Simulation summary

Crystal & Symmetry & Theory & Result & experiment \\
\hline
BaRuInP & P4/nmm & r²SCAN+rVV10 & energy above hull 116 meV/atom; cohesive energy 4.58 eV/atom; states at Fermi level 0.26 per eV per atom; unenhanced Sommerfeld coefficient 2.48 mJ/(mol K²); density 6.30 g/cm³ & - \\
V2CrMn3 & #123 & DFT-r2SCAN & energy above hull 0.0 meV/atom; cohesive energy 3.92 eV/atom; states at Fermi level 0.33 per eV per atom; unenhanced Sommerfeld coefficient 4.62 mJ/(mol K²); density 6.45 g/cm³ & - \\
VMn6Ge & #123 & DFT-r2SCAN & energy above hull 36 meV/atom; cohesive energy 3.60 eV/atom; states at Fermi level 0.72 per eV per atom; unenhanced Sommerfeld coefficient 13.52 mJ/(mol K²); density 6.53 g/cm³ & - \\
Ca3IrZn2 & #62 & DFT-r2SCAN & energy above hull 0.0 meV/atom; cohesive energy 3.10 eV/atom; states at Fermi level 0.56 per eV per atom; unenhanced Sommerfeld coefficient 7.98 mJ/(mol K²); density 4.81 g/cm³; formation energy with spin-orbit coupling -0.367 eV/atom & - \\
Ni9Sn2Te & #123 & DFT-r2SCAN & energy above hull 81 meV/atom; cohesive energy 4.28 eV/atom; states at Fermi level 0.62 per eV per atom; unenhanced Sommerfeld coefficient 17.6 mJ/(mol K²); density 9.80 g/cm³; formation energy with spin-orbit coupling -0.051 eV/atom & - \\
Ba6Y3Cu6Co3O22 & #10 & r²SCAN+U & energy above hull 17 meV/atom; states at Fermi level 0.09 per eV per atom; unenhanced Sommerfeld coefficient 8.8 mJ/(mol K²); density 6.33 g/cm³ & - \\
FeAl6Ge2 & #189 & DFT-r2SCAN & energy above hull 81 meV/atom; cohesive energy 3.80 eV/atom; states at Fermi level 0.18 per eV per atom; unenhanced Sommerfeld coefficient 3.78 mJ/(mol K²); density 4.24 g/cm³ & - \\
NiInSb & #216 & DFT-r2SCAN & energy above hull 63 meV/atom; cohesive energy 3.39 eV/atom; states at Fermi level 0.34 per eV per atom; unenhanced Sommerfeld coefficient 2.43 mJ/(mol K²); density 8.15 g/cm³; formation energy with spin-orbit coupling -0.185 eV/atom & - \\
CrAs & P63/mmc & DFT-r2SCAN & energy above hull 0.0 meV/atom; cohesive energy 3.58 eV/atom; states at Fermi level 0.32 per eV per atom; unenhanced Sommerfeld coefficient 1.54 mJ/(mol K²); density 6.31 g/cm³ & CrAs (B31 (MnP type), Pnma): density = 6.81 g/cm³; CrAs (MnP type, Pnma): Sommerfeld coefficient = 9.1 mJ/(mol K²) (polycrystal, specific heat) \\
Au2GaAl6 & #71 & DFT-r2SCAN & energy above hull 0.0 meV/atom; cohesive energy 3.80 eV/atom; states at Fermi level 0.18 per eV per atom; unenhanced Sommerfeld coefficient 3.87 mJ/(mol K²); density 6.39 g/cm³; formation energy with spin-orbit coupling -0.359 eV/atom & - \\
MnPdAs & P-62m & DFT-r2SCAN & energy above hull 30 meV/atom; cohesive energy 3.83 eV/atom; states at Fermi level 0.29 per eV per atom; unenhanced Sommerfeld coefficient 2.07 mJ/(mol K²); density 8.10 g/cm³ & - \\
Nb6RhZn & #139 & DFT-r2SCAN & energy above hull 97 meV/atom; cohesive energy 5.80 eV/atom; states at Fermi level 0.72 per eV per atom; unenhanced Sommerfeld coefficient 13.52 mJ/(mol K²); density 8.84 g/cm³ & - \\
Hf2AuIn & #123 & DFT-r2SCAN & energy above hull 69 meV/atom; cohesive energy 5.00 eV/atom; states at Fermi level 0.65 per eV per atom; unenhanced Sommerfeld coefficient 6.16 mJ/(mol K²); density 13.76 g/cm³; formation energy with spin-orbit coupling -0.379 eV/atom & - \\
BaMgAuZn2 & Imm2 & DFT-r2SCAN & energy above hull 75 meV/atom; cohesive energy 2.40 eV/atom; states at Fermi level 0.60 per eV per atom; unenhanced Sommerfeld coefficient 7.10 mJ/(mol K²); density 6.87 g/cm³; formation energy with spin-orbit coupling -0.386 eV/atom & - \\
Rh2ZnB & #160 & DFT-r2SCAN & energy above hull 109 meV/atom; cohesive energy 5.01 eV/atom; states at Fermi level 0.46 per eV per atom; unenhanced Sommerfeld coefficient 4.36 mJ/(mol K²); density 9.50 g/cm³ & - \\
YZr2Cu6 & #191 & DFT-r2SCAN & energy above hull 66 meV/atom; cohesive energy 4.46 eV/atom; states at Fermi level 0.66 per eV per atom; unenhanced Sommerfeld coefficient 13.95 mJ/(mol K²); density 7.53 g/cm³ & - \\
Fe2Co3Pt3 & Pmmm & DFT-r2SCAN & energy above hull 34 meV/atom; cohesive energy 5.29 eV/atom; states at Fermi level 0.47 per eV per atom; unenhanced Sommerfeld coefficient 8.80 mJ/(mol K²); density 13.87 g/cm³; formation energy with spin-orbit coupling -0.207 eV/atom & - \\
SrYB12 & P4/mmm & DFT-r2SCAN & energy above hull 0.0 meV/atom; cohesive energy 6.23 eV/atom; states at Fermi level 0.07 per eV per atom; unenhanced Sommerfeld coefficient 2.2 mJ/(mol K²); density 3.60 g/cm³ & - \\
Ba2Pd3Si5 & #72 & DFT-r2SCAN & energy above hull 61 meV/atom; cohesive energy 4.56 eV/atom; states at Fermi level 0.40 per eV per atom; unenhanced Sommerfeld coefficient 9.5 mJ/(mol K²); density 6.14 g/cm³ & - \\
Ba2Cu6GaSi & R-3m & DFT-r2SCAN & energy above hull 57 meV/atom; cohesive energy 3.66 eV/atom; states at Fermi level 0.45 per eV per atom; unenhanced Sommerfeld coefficient 10.6 mJ/(mol K²); density 6.46 g/cm³ & - \\
FeCrTe4 & #10 & r²SCAN+rVV10 & energy above hull 32 meV/atom; cohesive energy 3.33 eV/atom; states at Fermi level 0.40 per eV per atom; unenhanced Sommerfeld coefficient 5.64 mJ/(mol K²); density 6.71 g/cm³; formation energy with spin-orbit coupling -0.215 eV/atom & - \\
TaCuZn2 & #123 & DFT-r2SCAN & energy above hull 51 meV/atom; cohesive energy 3.78 eV/atom; states at Fermi level 0.34 per eV per atom; unenhanced Sommerfeld coefficient 3.24 mJ/(mol K²); density 11.05 g/cm³; formation energy with spin-orbit coupling -0.079 eV/atom & - \\
Ba2GeSbSe5 & #36 & r²SCAN+rVV10 & energy above hull 36 meV/atom; cohesive energy 4.03 eV/atom; states at Fermi level 0.07 per eV per atom; unenhanced Sommerfeld coefficient 1.62 mJ/(mol K²); density 5.41 g/cm³; formation energy with spin-orbit coupling -1.266 eV/atom & - \\
LaSiP & Cmcm & DFT-r2SCAN & energy above hull 98 meV/atom; cohesive energy 5.11 eV/atom; states at Fermi level 0.21 per eV per atom; unenhanced Sommerfeld coefficient 1.47 mJ/(mol K²); density 4.71 g/cm³ & - \\